fcc Ca in Fm-3m, +3% uniaxial strain along [111] / LDA / density of states within about 0.2 eV of the Fermi level 1.179 states/eV per atom / mean Fermi velocity 3.152 10⁵ m/s / Drude plasma energy (mean over directions) 3.069 eV / Drude plasma energy (in the basal plane) 2.859 eV / Drude plasma energy (along c) 3.451 eV / resistivity times mean free path, ρλ (mean over directions) 14.66 10⁻¹⁶ Ω m²
ZnSnBi2 in I-42d / PBEsol / density of states within about 0.2 eV of the Fermi level 0.105 states/eV per atom / shear modulus (Hill average) 15.75 GPa / Young's modulus (Hill average) 41.76 GPa / elastic constant C11 53.13 GPa / elastic constant C12 33.39 GPa / elastic constant C13 32.82 GPa
TiPt5 in Cmmm / HSE06 / density of states within about 0.2 eV of the Fermi level 0.571 states/eV per atom / shear modulus (Hill average) 97.33 GPa / Young's modulus (Hill average) 259.8 GPa / Poisson's ratio (Hill average) 0.335 / longitudinal speed of sound in a polycrystal 4.555 km/s / transverse speed of sound in a polycrystal 2.271 km/s
Sc2PdAg in P4/mmm / r2SCAN+rVV10 / density of states within about 0.2 eV of the Fermi level 0.741 states/eV per atom / mean Fermi velocity 5.154 10⁵ m/s
CaAu3B in P-6m2 / HSE06 / density of states within about 0.2 eV of the Fermi level 0.243 states/eV per atom
Ta3W(0001) surface in R-3m, film 3.8 angstroms in thickness / r2SCAN+SOC / density of states within about 0.2 eV of the Fermi level 0.884 states/eV per atom
SnPdTe3Se in P3m1, (0001) plane strained biaxially by +0.75% / r2SCAN / density of states within about 0.2 eV of the Fermi level 0.388 states/eV per atom / energy relative to the unstrained cell 0.869 meV/atom / mean in-plane stress, positive in tension 0.653 GPa
CrMoPt8 in P4/m / r2SCAN / density of states within about 0.2 eV of the Fermi level 1.022 states/eV per atom / spin polarisation near the Fermi level 9.49 % / largest spin moment on one atom 3.113 μB
Ba5AgZn4 in P4/mmm / LDA / density of states within about 0.2 eV of the Fermi level 0.852 states/eV per atom
CrB, (100) film, about 9 Å thick / TM / density of states within about 0.2 eV of the Fermi level 0.777 states/eV per atom
LaNiAl4Ge2 in R-3m, +2% biaxial strain in the (0001) plane, other dimensions held / r2SCAN+rVV10 / density of states within about 0.2 eV of the Fermi level 0.211 states/eV per atom / energy relative to the unstrained cell 10.57 meV/atom / mean in-plane stress, positive in tension 4.178 GPa
ScTiPd2 in P4/mmm / r2SCAN+rVV10 / density of states within about 0.2 eV of the Fermi level 1.086 states/eV per atom / mean Fermi velocity 3.451 10⁵ m/s
MnOsSi4 in P4/mmm / r2SCAN / density of states within about 0.2 eV of the Fermi level 0.368 states/eV per atom
Co4Fe3Ni in P-4m2 / MS-PBEl / density of states within about 0.2 eV of the Fermi level 0.596 states/eV per atom / spin polarisation near the Fermi level -51.67 % / largest spin moment on one atom 2.750 μB
RuAl in I41/amd / MGGAC / density of states within about 0.2 eV of the Fermi level 0.801 states/eV per atom / mean Fermi velocity 3.342 10⁵ m/s
InGa2BAs4 in R3m, (0001) plane strained biaxially by -0.8% / LDA / density of states within about 0.2 eV of the Fermi level 0.035 states/eV per atom